Q: What does r2SCAN give for PtNiGe₂ [No. 31]?
A: The mean interband ε2 from 800 to 2500 nm is 27.

Q: What does r2SCAN give for AlAu₂ [No. 36]?
A: The mean interband ε2 from 800 to 2500 nm is 61.

Q: What does r2SCAN give for ordered Zr₀.₂Ti₀.₈Fe [No. 123]?
A: The mean interband ε2 from 800 to 2500 nm is 31.

Q: What does r2SCAN give for InNi₂Zr₂ [No. 136]?
A: The mean interband ε2 from 800 to 2500 nm is 36.